{"compound": "CaBi", "space_group": "Pm-3m", "method": "r2SCAN", "net magnetic moment [μB per formula unit]": 0.00}